Simulation summary

| Crystal | Space group | Case | Method | Average electron effective mass [mₑ] | observed |
|---|---|---|---|---|---|
| Cs2SnCl2At2 | I4/mmm, #139 | - | HSE06 | 0.30 | - |
| PbMgSe2 | Pmmn, #59 | - | vdW-DF3-opt2 | 0.29 | - |
| alpha-arsenic tritelluride | C2/m, #12 | sheared by +3% between the [001] and [010] axes | r2SCAN+D3(BJ) | 0.15 | unstrained As2Te3 (C2/m): electron mass 0.36 m_e (300 K) |
| C14H10N6O4Zn | Cc, #9 | - | r2SCAN+rVV10 | 13.00 | - |
| BiO2 | C2/c | - | PBEsol | 0.61 | - |
| Y3CoO6 | Cmc2_1, #36 | - | r2SCAN+U | 47.00 | - |
| NaSr2AcTe2Se2 | P2/m | - | r²SCAN | 0.45 | - |
| Ba5AlRh2O11 | Pnma, #62 | - | r²SCAN | 11.00 | - |